First-principles data

hafnium indium nitride (Hf2In2N) in R-3m
functional: DFT-PBEsol
volume of the conventional unit cell (hexagonal axes): 273.7 Å³
number of formula units Z: 3

W in P6/mmm
functional: DFT-PBEsol
volume of the conventional unit cell (3 atoms): 48.32 Å³